Simulation summary

rVV10 predicts that Hf3MoS8 (P-3m1) has a volume of the conventional unit cell (Z = 1) of 259.4 Å³ and a volume per atom of 21.61 Å³. vdW-DF-cx gives monteponite (cadmium oxide) a volume of the conventional unit cell of 103.7 Å³, a number of formula units Z of 4 and a volume per atom of 12.96 Å³. MACE-MPA-0 (machine-learned potential) gives intermetallic LaNiRuSn2 (I-4m2, no. 119) a volume of the conventional unit cell of 218.7 Å³ and a number of formula units Z of 2. GGA-PBE predicts that Au4SbAs (P4mm, no. 99) has a volume of the conventional unit cell (6 atoms) of 124.5 Å³ and a volume per atom of 20.74 Å³. SCAN gives the gallium molybdenum sulfide GaMo4S8 (F-43m, no. 216) a volume of the conventional unit cell of 934.4 Å³ and a number of formula units Z of 4. r²SCAN gives the actinium lead germanide AcPbGe (Cmcm, no. 63) a volume of the conventional unit cell of 372.7 Å³, a number of atoms in the cell of 12 and a volume per atom of 31.06 Å³. SevenNet-l3i5 (machine-learned potential) predicts that GaIn3P2Sb2 (R3m, no. 160) has a volume of the conventional unit cell (hexagonal axes) of 715.7 Å³ and a number of formula units Z of 3. r²SCAN gives MoAs2 (C2/m) a volume of the conventional unit cell of 203.5 Å³ and a number of atoms in the cell of 12. r²SCAN gives MgNi2Zn (P4/mmm) a volume of the conventional unit cell of 49.60 Å³ and a number of formula units Z of 1. r2SCAN+D3(BJ) predicts that orthorhombic tridymite (silica) (C222_1, no. 20) has a volume of the conventional unit cell (24 atoms) of 344.5 Å³. r²SCAN gives Mg6COF6 (Fm-3m) a volume of the conventional unit cell of 625.0 Å³ and a number of formula units Z of 4. r2SCAN+D3(BJ) gives Sb4SeTe5 (C2/m, no. 12) a volume of the conventional unit cell of 636.3 Å³, a number of atoms in the cell of 20 and a volume per atom of 31.82 Å³.